DFT results

Task: estimate the r2SCAN+rVV10 result for tetragonal AlCu2La2 (space group No. 127).
Answer: volume of the unit cell 228.6 Å³ and number of atoms in the cell 10

Q: What does PBE+U give for Mg2Cr2Ta2O9 (space group C2/c)?
A: The volume of the unit cell is 701.4 Å³ and the number of atoms in the cell is 60.

Q: What does HSEsol give for tetragonal CaY4Ba (space group No. 123)?
A: The volume of the unit cell (6 atoms) is 224.1 Å³.

Q: What does HSE06 give for monoclinic Be2Ge2P3As (space group No. 5)?
A: The volume of the unit cell is 286.9 Å³ and the number of atoms in the cell is 16.

Task: estimate the r2SCAN result for cubic chromium monogermanide (space group No. 198).
Answer: volume of the unit cell 117.4 Å³ and number of formula units Z 4

Q: What does SevenNet-l3i5+D3(BJ) (machine-learned potential) give for rhombohedral AgSr2O2I (space group No. 166)?
A: The volume of the unit cell (hexagonal axes, Z = 3) is 443.0 Å³.

Task: estimate the rSCAN result for Ru2N (space group R-3m).
Answer: volume of the unit cell (hexagonal axes) 99.05 Å³ and number of atoms in the cell 9

Task: estimate the r2SCAN+rVV10 result for hexagonal In5Ca3Br12 (space group No. 189).
Answer: volume of the unit cell 628.8 Å³ and number of formula units Z 1

Q: What does PBE give for beta-copper(I) bromide (space group No. 186)?
A: The volume of the unit cell is 93.97 Å³ and the number of formula units Z is 2.

Q: What does PBE+D3(BJ) give for trigonal CdCu2SiO4 (space group No. 164)?
A: The volume of the unit cell (8 atoms) is 93.81 Å³.

Q: What does HSE06 give for hexagonal Y2S (space group No. 186)?
A: The volume of the unit cell (Z = 2) is 155.5 Å³.

Task: estimate the optB88-vdW result for B2 nickel monoaluminide.
Answer: volume of the unit cell 24.08 Å³ and number of atoms in the cell 2

Task: estimate the PBEsol result for rhombohedral Cd3Mg2S3Te2 (space group No. 160).
Answer: volume of the unit cell (hexagonal axes) 827.6 Å³, number of formula units Z 3 and volume per atom 27.59 Å³

Q: What does r2SCAN give for orthorhombic ZnPt3Ba4 (space group No. 25)?
A: The volume of the unit cell (8 atoms) is 248.5 Å³ and the volume per atom is 31.06 Å³.

Q: What does r2SCAN give for Cu2CoAl2 (space group I4/mmm)?
A: The volume of the unit cell (10 atoms) is 128.4 Å³.

Task: estimate the OFR2 result for hexagonal GaCdSc (space group No. 187).
Answer: volume of the unit cell (3 atoms) 57.25 Å³